Computed values

[hybrid DFT (HSE06)] HZO (P-1), Zr(Hf) center: (0/-) acceptor level above the valence band = 5.37 eV, (0/-) acceptor level below the conduction band = 0.05 eV